Computed values

Q: What does HSE06 give for a Si atom occupying a vanadium lattice site in Cu6NbVTe8 (P-42m)?
A: The transition level above valence band (0/-1) is 0.24 eV and the transition level below conduction band (0/-1) is 1.11 eV.